TlAgTe2 (I-4m2); PBEsol; conventional cell volume: 222.6 Å³; number of atoms in the cell: 8
TaPd3 (Pmmn); MS1; conventional cell volume (Z = 2): 119.9 Å³